r²SCAN predicts that Au2Al3Si5 in P2/c, #13 has a cell volume V of 1548 Å³ and a number of formula units Z of 8.